Simulation summary

formula  space group  system  method  remark  result  measured
1T-PdS2  P-3m1  -  r²SCAN+D3(BJ)  -  D(E) averaged from about 0.2 eV below to about 0.2 eV above EF 0.279 states/eV per atom; Fermi velocity averaged over the Fermi surface 3.925 10⁵ m/s  -
Tl2CuAsO4  P21/c  -  r2SCAN  -  E_form -1.08 eV atom⁻¹  -
P63/mmc Ta2GaC(0001) on F-43m CdTe(110)  -  -  r²SCAN+rVV10  this method failed a lab check: work of separation  interface separation energy 2.09 J/m²  -
CdZn3Se3Te  Cm  +1.5% strain applied along the [001] axis  HSE06  -  lowest Γ-point phonon frequency excluding acoustic modes (imaginary reported as negative) 35.71 cm-1  -
LiLa2ReO6 (010)  P21/c  terminated by O over O  r2SCAN  -  surface energy γ 0.94 J/m²  -
B3 LiCl (110)  -  11.5 Å thick film  HSE06  -  calculated minimum direct energy gap 7.191 eV  bulk LiCl (Fm-3m): band gap 9.5 eV (approximate, exciton absorption not clearly separated, optical absorption)
C30H37NO6  P1  -  r²SCAN+rVV10  -  N 2p electron count per atom (filled states) 3.5; band center ε_2p − E_VBM of occupied N states -3.65 eV  -
HfTi7N8  Fm-3m  -  r2SCAN  -  mean linear expansion coefficient α at 100 K 3.1 10⁻⁶/K; mean linear expansion coefficient α at 200 K 6.2 10⁻⁶/K; mean linear expansion coefficient α at 300 K 7.8 10⁻⁶/K; mean linear expansion coefficient α at 400 K 8.7 10⁻⁶/K; mean linear expansion coefficient α at 500 K 9.1 10⁻⁶/K; mean linear expansion coefficient α at 700 K 9.6 10⁻⁶/K  -
RuPdInGa  Pmmm  -  PBEsol  -  volume per atom 15.2 Å3/atom  -
LaNi2  I41/amd  -  r2SCAN  -  ⟨V_Bader⟩(La) 21.6 Å³; ⟨V_Bader⟩(Ni) 17.7 Å³  -
Pd5PbSb  P4/mmm  -  TM  -  optical reflectivity at a wavelength of 589 nm 64.27 %; extinction coefficient k at 589 nm 3.859; refractive index n (λ = 193 nm) 1.332; extinction coefficient k at 193 nm 1.676  -
C19H25NO8  P1  -  r²SCAN+rVV10  -  elastic tensor component C44 9.9 GPa; elastic tensor component C55 3.9 GPa; elastic tensor component C66 8.5 GPa; elastic tensor component C14 1.1 GPa; elastic tensor component C15 1.0 GPa; elastic tensor component C16 -0.3 GPa  -
Pmmn CuTe(001) on I4/mmm Bi2O2Se(103), fit 2  -  -  r²SCAN+rVV10  -  shortest interatomic distance across the interface 3.28 angstrom; interface dipole potential step ΔV -0.190 eV  -
amorphous silicon zirconium oxynitride (Zr/(Si+Zr) = 0.06, N/(N+O) = 0.93)  -  -  r²SCAN+rVV10  a learned potential made the glass  mass per unit volume 3.235 g cm⁻³; Young's modulus of elasticity 252.767 GPa; average number of nearest neighbors per cation 4.133; average distance between bonded atoms 1.779 angstrom; per-atom formation energy -1.245 eV atom⁻¹  -
Nb3Ru4Zn  P4/mmm  -  r2SCAN  -  ⟨V_Bader⟩(Nb) 12.8 Å³; ⟨V_Bader⟩(Ru) 17.8 Å³; ⟨V_Bader⟩(Zn) 11.5 Å³  -
TiRh  P4/mmm  -  r2SCAN  -  d ln M/d ln V 2.37  -